Calculated properties

formula	space group	system	theory	remark	result
PtTi2O6	P42/mnm	-	r2SCAN	-	magnetic moment per atom 0.0 μB/atom
Na2Te2O5	C2/c	interstitial O	r²SCAN with HSE06 band edges	further charges may be stable	(−/2−) CTL above the VBM 2.73 eV; (−/2−) CTL below the CBM 1.36 eV
Sr3CaMnO6	R-3c	-	r²SCAN+U	-	largest sphere-integrated spin magnetisation 2.67 μ_B; average spin splitting in the highest 1 eV of occupied states 0.007 eV; splitting between spin-up and spin-down bands averaged over the bottom 1 eV of empty states 0.002 eV; ΔE (lowest non-altermagnetic order minus lowest altermagnetic order) 0.8 meV per magnetic atom
RbSmSe2(0001)/ZrS2(0001)	-	-	r²SCAN+rVV10	-	work of separation W_sep 0.40 J/m^2; shortest interatomic distance across the interface 3.23 Å; interface dipole potential -3.60 eV
Ti4Ir3Cu	Fmmm	-	r2SCAN	-	R(450 nm) 46 %; R(550 nm) 48 %; R(633 nm) 53 %; R(650 nm) 54 %
elemental silicon	-	chlorine interstitial (Cl_i)	HSE06	shallow levels aren't counted	highest stable charge state 1 e; lowest stable charge state 0 e
H2I3	Fdd2	-	r²SCAN+rVV10	-	occupation n_1s per H atom 1.0; EF-referenced center of mass of the occupied H 1s partial DOS -4.76 eV; occupation n_5p per I atom 5.0; EF-referenced center of mass of the occupied I 5p partial DOS -2.11 eV
LaPd3S4	Pm-3n	-	r2SCAN	-	phonon cutoff frequency 343 cm-1; centroid of the phonon DOS 196 cm-1; Debye temperature θD from the average phonon frequency 376 K; maximum phonon gap 45 cm-1; ZPVE 36.5 meV atom⁻¹; specific heat at constant volume at 298 K 0.311 J g⁻¹ K⁻¹
Zr11VO24	P1	-	r²SCAN+U and HSE06	-	k²_max (thickness-shear mode) 0.6 %; maximum e31,f 0.37 C/m2; maximum thin-film energy harvesting figure of merit 0.74 GPa
TiNi8Ga3	P2/m	-	r2SCAN	-	K0 196 GPa
Ca2NiCoN2	P42/mcm	double counting: fixed, bands: r2scan, kelvin: 600	r²SCAN+DMFT at 600 K with a fixed double counting, paramagnetic	-	DMFT gap in the paramagnetic phase 0.0 eV; largest PM-state long-lived site magnetic moment along one axis calculated with DMFT 1.30 μ_B; max. local √⟨m_z²⟩ (DMFT) 1.73 μ_B
Rb2Pd3Se4	Fddd	palladium vacancy defect (Vac_Pd), site 8a: 0.12 0.12 0.12	HSE06	-	(2+/+) CTL above the VBM 0.06 eV; (2+/+) CTL below the CBM 1.57 eV; (+/0) CTL above the VBM 0.49 eV; (+/0) CTL below the CBM 1.14 eV; (0/−) CTL above the VBM 0.87 eV; (0/−) CTL below the CBM 0.76 eV
RbTlPbF4	I4mm	-	HSE06	-	computed smallest direct band-gap energy Eg,dir 4.46 eV; computed band gap including spin-orbit coupling 4.20 eV; computed lowest direct energy gap with spin–orbit effects 4.24 eV
Li5TaO5	C2/c	mobile electrons	HSE06 + spin-orbit coupling	-	maximum PF/τ at 300 K 3.6 ×10¹⁰ W/(m K² s); maximum PF/τ at 600 K 9.7 ×10¹⁰ W/(m K² s); maximum PF/τ at 900 K 17 ×10¹⁰ W/(m K² s)
CdTe(110)/HgCdTe2(112) [zincblende (110)], fit 3	-	-	r²SCAN+rVV10	-	ideal work of separation 0.68 J/m^2; shortest interatomic distance across the interface 2.82 Å; interface dipole energy 0.06 eV
RbPdRu2O8	C2/m	-	r2SCAN	-	E_form -0.9 eV atom⁻¹